Computed values

MgRhIrO6 (space group P-31c) was studied in DFT-r2SCAN, where its formation energy equals -1.2 eV/atom.
rubidium uranate (space group I4/mmm) was studied in r2SCAN+U, where its formation energy equals -2.8 eV/atom. Measurements on Rb2UO4 (I4/mmm) find a formation enthalpy of -452 kcal/mol, or -2.8001 eV/atom (298 K, solution-reaction calorimetry).
Within DFT-r2SCAN, H7 Na3 Si1 (space group P4/mbm) is found to have a formation energy of -0.2 eV/atom.
Within mBEEF, Hg2 Si1 Te4 (space group I$\bar{4}$2m) is found to have a formation energy of -0.2 eV/atom.
Within r2SCAN+rVV10, Pt1 S2 Se4 Zr2 (space group P3m1) is found to have a formation energy of -1.2 eV/atom.
K2 Rh2 S3 Se1 (space group Cm) was studied in PET-OMAD-S+D3(BJ) (machine-learned potential), where its formation energy equals -0.9 eV/atom.
Within r2SCAN+rVV10, S6 Ti1 V2 (space group C2/m) is found to have a formation energy of -1.2 eV/atom.
Within r2SCAN+rVV10, Bi1 Ho1 I6 (space group C2) is found to have a formation energy of -1.1 eV/atom.
Cd2PbS3 (space group P63mc) was studied in PET-OMat-S (machine-learned potential), where its formation energy equals -0.5 eV/atom.
Cl8 H2 Nb1 Rb1 (space group P$\bar{1}$) was studied in r2SCAN+rVV10, where its formation energy equals -1.4 eV/atom.
Within DFT-r2SCAN, Ga2 Mg1 O6 Ti1 (space group P$\bar{3}$m1) is found to have a formation energy of -2.5 eV/atom.
Within DFT-r2SCAN, Na4 O8 Rh3 Sc1 (space group R$\bar{3}$m) is found to have a formation energy of -1.8 eV/atom.